Q: What does r2SCAN give for LaRhPdSnAs (P4/nmm)?
A: The unscreened plasma energy of free electrons is 4.37 eV, the least unscreened plasma energy over polarisations is 3.25 eV, the lowest plasmon is 13.32 eV, the plasmonic quality −ε1/ε2 at 633 nm is 0.18, the sunlight absorbed by an opaque piece is 45 % and the daylight through a 10 nm film is 38 %.

Q: What does r2SCAN shifted to the HSE06 gap give for ScV3O9 (C2/c)?
A: The refractive index at long wavelengths is 1.96, the electronic permittivity is 3.86, the refractive index at 589 nm is 2.04, the birefringence at long wavelengths is 0.032, the birefringence at 589 nm is 0.030 and the Abbe number is 18.

Task: estimate the HSE06 result for the (111) facet of Co3Ni (Pm-3m) (10.0 Å film).
Answer: theoretical band gap 0.0 eV

Task: estimate the r2SCAN result for YAG (Y3Al5O12) (Ia-3d) (at 300 K).
Answer: cubic forces at classical thermal displacements percent of harmonic 13, four phonon percent of heat carrying phonons scattering 2 and tunnelling percent of conductivity 11

Task: estimate the HSE06+BSE result for Na3InCl6 (R3).
Answer: binding energy of the lowest direct exciton 1.546 eV, energy of the lowest bright exciton 3.937 eV and refractive index at 589 nm with excitons 1.837

Task: estimate the r2SCAN result for Hf3Pd2Zn3 (P-62m).
Answer: interband ε2 (0.5 eV) 64, interband ε2 (0.75 eV) 43, interband ε2 (1 eV) 30, interband ε2 (1.25 eV) 32, interband ε2 (1.5 eV) 31 and interband ε2 (2 eV) 20

Q: What does r2SCAN with hybrid band edges give for a 4H-SiC channel with an Al0.8Nd0.2O1.5 dielectric (remark: a learned potential made the glass; this method failed a lab check: barrier for electrons; 4f levels left out)?
A: The electron barrier is 0.90 eV.

Task: estimate the r2SCAN+rVV10 result for Tl2CdNpCl8 (P2/m).
Answer: energy above hull 77 meV/atom, cohesive energy 3.43 eV/atom and density 4.66 g/cm³

Q: What does r2SCAN+U give for NaMn7O12 (Im-3)?
A: The interband ε2 (0.5 eV) is 5.2, the interband ε2 (0.75 eV) is 4.0, the interband ε2 (1 eV) is 4.4, the interband ε2 (1.25 eV) is 4.0, the interband ε2 (1.5 eV) is 3.0 and the interband ε2 (2 eV) is 3.8.

Task: estimate the r2SCAN result for H in Ag at 400 K.
Answer: free energy of segregation to grain boundaries -0.00400 eV, segregation energy at the deepest site -0.237 eV and volume added per dissolved atom 3.13 Å³

Task: estimate the HSE06 result for TaCu2In (Fm-3m) (+3% biaxial strain in the (110) plane, other dimensions held) (remark: without LO-TO splitting).
Answer: highest zone-center phonon frequency 170 cm-1

Task: estimate the r2SCAN result for SrLaCu3 (Cmcm).
Answer: interband ε2 (3 eV) 7.1 and interband ε2 (5 eV) 3.4

Task: estimate the r2SCAN+U result for CoSn(PO4)2 (P21/m).
Answer: electrons per atom (filled shells, Co 3d) 7.2, band centre from the valence band top (filled shells, Co 3d) -2.49 eV, electrons per atom (filled shells, Sn 5s) 0.6, band centre from the valence band top (filled shells, Sn 5s) -8.86 eV, electrons per atom (filled shells, Sn 5p) 0.9 and band centre from the valence band top (filled shells, Sn 5p) -6.31 eV

Task: estimate the r2SCAN result for La3Co2Ge7 (Cmmm).
Answer: theoretical band gap 0.0 eV

Q: What does r2SCAN give for Cs3ReO5 (Cmcm)?
A: The elastic constant (C11) is 59.3 GPa, the elastic constant (C12) is 17.1 GPa, the elastic constant (C13) is 26.4 GPa, the elastic constant (C22) is 41.0 GPa, the elastic constant (C23) is 25.1 GPa and the elastic constant (C33) is 57.8 GPa.

Q: What does PET-OMAD-S (machine-learned potential) give for SrAu2Al3 (P6/mmm)?
A: The bulk modulus is 84 GPa.

Q: What does DD-r2SCANH with spin-orbit coupling give for Cd3Te2S (Imm2)?
A: The excess of the least direct gap over the band gap by DD-r2SCANH is 0.00 eV.

Task: estimate the r2SCAN result for a neutral silver-site vacancy (V(Ag)) in Ag3NSeO3 (R3c) (Ag-rich) (remark: ends as O on Ag's site beside a vacancy of O).
Answer: unrelaxed formation energy 1.20 eV and change of net moment 1 μB

Task: estimate the r2SCAN result for Ca3AgGa2 (P4/mmm).
Answer: elastic constant (C11) 64.6 GPa, elastic constant (C12) 29.2 GPa, elastic constant (C13) 31.4 GPa, elastic constant (C33) 61.9 GPa, elastic constant (C44) 34.5 GPa and elastic constant (C66) 38.1 GPa

Q: What does r2SCAN give for the (0001) facet of ErZnAl (P63/mmc) (ZnAl-terminated, with Er beneath)?
A: The work function is 4.3 eV.

Q: What does r2SCAN + SOC give for valence-band holes in LuBiO4 (C2/c) (remark: The undoped crystal's own electrons and holes change the coefficient by 10 μV/K or more up to 10¹⁹ per cm³ at 900 K, and the second set's often at heavier doping and lower temperature too. Those values, of which some even have their sign reversed, hang on the gap, and on giving electrons and holes the same relaxation time. r2SCAN usually makes a gap too narrow. HSE06 gives these bands a gap of 2.07 eV)?
A: The Seebeck coefficient at 600 K (doping 1e+18 per cm³) is 786 μV/K, the Seebeck coefficient at 600 K (doping 1e+19 per cm³) is 590 μV/K, the Seebeck coefficient at 600 K (doping 1e+20 per cm³) is 393 μV/K and the Seebeck coefficient at 600 K (doping 1e+21 per cm³) is 206 μV/K.

Q: What does r2SCAN give for La3Pd2Ge7 (P2/m)?
A: The permittivity at 633 nm (ε1) is -3.6 and the permittivity at 633 nm (ε2) is 24.

Q: What does r2SCAN give for SmPdAl (Pnma)?
A: The unscreened plasma energy of free electrons is 3.19 eV, the least unscreened plasma energy over polarisations is 2.66 eV, the lowest plasmon is 13.92 eV, the plasmonic quality −ε1/ε2 at 633 nm is 0.20, the sunlight absorbed by an opaque piece is 41 % and the daylight through a 10 nm film is 25 %.

Q: What does r2SCAN give for Tl3BS3 (P21/m)?
A: The electron density of states mass is 0.69 m_e, the effective density of conduction states at 300 K is 1.4e+19 per cm³, the distance to the next conduction band is 0.24 eV, the hole mass is 0.65 m_e, the hole density of states mass is 1.2 m_e and the effective density of valence states at 300 K is 3.2e+19 per cm³.